DFT results

Q: What does r2SCAN meta-GGA give for Sc3InSn2 in C2/c?
A: The density of states at the Fermi level is 0.76 per eV per atom.